Computed values

[EAM (force field)] PtAl5 [C2/m]: unit-cell volume = 187.7 Å³, number of formula units Z = 2
[GGA-PBEsol] Mn3Fe3PdNi [Cmcm]: unit-cell volume (Z = 4) = 379.2 Å³, volume per atom = 11.85 Å³
[HSE] TaAgPd [Ama2]: unit-cell volume = 195.0 Å³, number of atoms in the cell = 12, volume per atom = 16.25 Å³
[PBE+U] Sc2Cr4O9 [Pbam]: unit-cell volume = 353.7 Å³, number of atoms in the cell = 30, volume per atom = 11.79 Å³